| Compound | Space group | Method | Unit cell volume (16 atoms) [Å³] |
|---|---|---|---|
| Mg2BiN | Pnma | HSE | 323.5 |